| Formula | Space group | System | Theory | Remark | Total magnetic moment per atom [μB per atom] |
|---|---|---|---|---|---|
| In27P26N | F-43m, No. 216 | - | r2SCAN+rVV10 | - | 0.0 |
| TiV2Al3 | Cmmm, No. 65 | - | r2SCAN | - | 0.0 |
| NbFeSn | F-43m, No. 216 | - | r2SCAN | - | 0.3 |
| Cs3ReH6 | Fm-3m, No. 225 | - | r2SCAN | - | 0.2 |
| Ba3Ni2O6 | I4/mmm, No. 139 | (101)-oriented surface, 3.8 Å slab | BEEF-vdW | - | 0.2 |
| YMn2GaC | Cmcm, No. 63 | - | r2SCAN | - | 0.0 |
| FeRh36Sn23 | R3 | - | r2SCAN | the magnetic order is undecided | 0.1 |
| K3Mn2Br3Cl4 | Immm, No. 71 | - | r2SCAN+U+rVV10 | - | 0.0 |
| TaCrAl6 | P4/mmm, No. 123 | - | r2SCAN | - | 0.2 |
| La2Mn5B4 | Fmmm | - | r2SCAN | - | 1.0 |
| CsRb2UO4 | C2/m | - | r2SCAN+U | - | 0.0 |
| SrMnAs2 | I4/mmm | at 1.5 GPa | HSE06 | - | 0.0 |